Simulation summary

rhombohedral KSbSn2Te4 (R-3m)
functional: r2SCAN+rVV10
unit-cell volume (hexagonal axes, 24 atoms): 805.4 Å³

Ga4N3As (Pmm2)
functional: optB88-vdW
volume of the conventional unit cell (8 atoms): 114.8 Å³

SnGe3Te4 (Cm)
functional: PBEsol
conventional cell volume: 438.5 Å³
number of formula units Z: 2

tetragonal N3Nd2Zr3 (P4/mmm)
functional: r²SCAN
unit cell volume (8 atoms): 145.0 Å³

tetragonal BCoLaN (P4/nmm)
functional: HSE06
cell volume (Z = 2): 100.8 Å³
volume per atom: 12.60 Å³

tetragonal CsF4Sc (P4/mmm)
functional: r²SCAN
unit cell volume: 111.4 Å³
number of atoms in the cell: 6

tetragonal Au2BiIn2Sb (P-4m2)
functional: PET-OMat-S (machine-learned potential)
unit cell volume (6 atoms): 159.5 Å³
volume per atom: 26.58 Å³

Sc4RhCo2Cd (R-3m)
functional: PET-OMat-S (machine-learned potential)
unit cell volume (hexagonal axes): 417.3 Å³
number of formula units Z: 3